## tetragonal TbCo9Si2 (space group I41/amd)
PBE results
volume of the conventional unit cell: 583.7 Å³
number of formula units Z: 4

## rhombohedral CaCeN2 (space group R-3m)
r2SCAN results
volume of the unit cell (hexagonal axes): 188.3 Å³
number of formula units Z: 3

## monoclinic Si2NCl5 (space group P21/c)
r2SCAN+rVV10 results
volume of the conventional unit cell: 817.3 Å³
number of formula units Z: 4

## monoclinic K3NaAu2As2 (space group Pm)
PET-OMAD-S (machine-learned potential) results
cell volume V: 217.5 Å³
number of formula units Z: 1
volume per atom: 27.19 Å³